Calculated properties

According to r2SCAN+rVV10, C8H4FNO2 in P21/c has a hull distance of 299 meV per atom, an atomization energy per atom of 5.47 eV per atom and a density ρ of 1.69 g/cm³.
At the r2SCAN meta-GGA level, LaGa2Sn2 in Cmcm shows a smallest gallium–gallium separation d_min of 2.64 Å, a first-neighbor distance r(Ga–Sn) of 2.96 Å, a first-neighbor distance r(La–Ga) of 3.21 Å and a smallest tin–tin separation d_min of 3.34 Å.
At the r2SCAN meta-GGA level, V_Ge[0] in Mn5Ge2 in Ibam (germanium chemical potential at its upper limit) shows an unrelaxed E_form of 2.62 eV and a ΔM_net of 1 μB.
According to r2SCAN+rVV10, IO2F in P212121 (at 300 K) has a κ_L,a of 1.5 W m-1 K-1, a κ_L along b of 2.3 W m-1 K-1 and a lattice thermal conductivity κ_l in the c direction of 2.1 W m-1 K-1.
At the DD-RSH-CAM level, La_Al in wurtzite AlN in P63mc (remark: further charges may be stable) shows a (0/+) defect level above the top of the valence band of 1.26 eV and a (0/+) defect level below the bottom of the conduction band of 5.21 eV.
According to r2SCAN meta-GGA, Cu2InRuO6 in P-1 has an average electron effective mass of 2.90 m_0.
According to HSE06 hybrid DFT, Ni3VO4(AsO4) in C2/m has a computed E_g of 3.9 eV.
According to r2SCAN+rVV10, YScSe3 in R3c has an average electron effective mass of 1.80 m_0.
At the r2SCAN+rVV10 level, amorphous Al93Hf7 oxide (remark: a learned potential made the glass; this method failed its lab check; its conductivities tend to be low) shows a κ_AF at 100 K of 0.489 W m-1 K-1, a κ_AF at 150 K of 0.797 W m-1 K-1, a κ_AF at 200 K of 1.04 W m-1 K-1, a κ_AF at 250 K of 1.22 W m-1 K-1, a κ_AF at 400 K of 1.54 W m-1 K-1 and a κ_AF at 500 K of 1.64 W m-1 K-1.
At the r2SCAN meta-GGA level, a (110)-oriented surface of LiMgPdSn-type TiFeCoSn (8.5 Å slab) (remark: doubtful) shows an average nearest-neighbor distance of 2.553 Å, a separation of the film's two opposite outermost atomic planes of 6.871 Å and a shortest nearest-neighbor distance of 2.418 Å.
According to SevenNet-l3i5 (machine-learned potential), ScTi2B6 in P6/mmm has a polycrystalline shear modulus in the Voigt-Reuss-Hill approximation of 166.2 GPa, an isotropic Young's modulus in the Voigt–Reuss–Hill (VRH) scheme of 398.3 GPa, an elastic modulus C11 of 480.2 GPa, an elastic modulus C12 of 103.2 GPa, an elastic modulus C13 of 120.1 GPa and an elastic modulus C33 of 351.2 GPa.
At the r2SCAN with HSE06 band edges level, V_Ga in GaAl3O6 in R-3 (in the growth limit that most favours this defect) (remark: further charges may be stable) shows a formation energy with the Fermi level at midgap of 2.15 eV.
According to r2SCAN meta-GGA, BaAlSi2 in Pnma has an average Bader charge of Ba of 1.23 e, an average Bader charge of Al of 1.67 e and an average Bader charge of Si of -1.45 e.
According to r2SCAN with HSE06 band edges, O_i in M'-YTaO4 in P2/c (in the growth limit that most favours this defect) has a defect formation energy at the valence band maximum (q = +1) of 1.63 eV, a defect formation energy at the valence band maximum (q = 0) of 2.55 eV, a defect formation energy at the valence band maximum (q = -1) of 5.36 eV and a defect formation energy at the valence band maximum (q = -2) of 7.86 eV.
According to r2SCAN+rVV10 shifted to the HSE06 gap, C15H12N2OS in P-1 has a principal refractive index at 589 nm (30° from a) of 1.60, a n(589 nm) at 38° from c of 2.20 and an index of refraction at 33° to the b-axis for a wavelength of 589 nm of 2.88.
At the r2SCAN+rVV10 level, Sc2IrGa8 in P4/mmm shows a density ρ of 7.55 g/cm³, a decomposition energy (negative if stable) of 1 meV per atom, an atomization energy per atom of 4.21 eV per atom and a DOS at E_F of 0.32 per eV per atom.
At the r2SCAN+U level, Ba4Mn2O7 in Cmce (temperature: 600 K) shows a κ_L,a of 2.3 W m-1 K-1, a κ_L along b of 2.6 W m-1 K-1 and a lattice thermal conductivity κ_l in the c direction of 2.7 W m-1 K-1.
At the r2SCAN with HSE06 band edges level, Zr_Y in YAl7N8 in Cm (remark: further charges may be stable) shows a number of unpaired electrons in the +1 charge state of 0.00 and a number of unpaired electrons in the 0 charge state of 1.
According to r2SCAN meta-GGA, Mg3Ga2 in P4/mbm has a mean Mg Bader volume of 8.1 Å3 and a mean Ga Bader volume of 37.5 Å3.
At the r2SCAN+rVV10 shifted to the HSE06 gap level, NiB12H12 in C2/c shows a photon energy hν at the 1 per micron onset of direct absorption of 3.70 eV, a computed blueshift of the absorption onset from the bandgap of 0.16 eV, a photon energy hν at the 10 per micron onset of direct absorption of 4.31 eV, an α_dir(589 nm) of 0.00 per μm and an ideal solar cell efficiency for a 0.5 μm thick absorber with direct absorption only of 0.4 %.
At the anisotropic Eliashberg theory in r2SCAN level, ZnZr8N4 in I4/m shows a superconducting transition temperature from anisotropic Eliashberg theory in r2SCAN, including any correction for spin-orbit coupling of 2.8 K.
According to r2SCAN meta-GGA, CuAl4Si in I41/amd has a bulk resistivity at room temperature of 13 μΩ cm.
According to mBEEF, BaRu2O6 in Pbam (remark: doubtful: it includes the strain energy of another functional's geometry) has a formation energy per atom of -1.6 eV per atom.
According to r2SCAN meta-GGA, Sr6Sn2Si in P-62m has a percentage of solar radiation absorbed by an opaque slab of 55 %, a visible transmittance T_vis at a film thickness of 10 nm of 27 %, a spectral width of the hyperbolic regime of 0.00 eV and an average interband contribution to Im(ε) in the 800–2500 nm range of 5.8.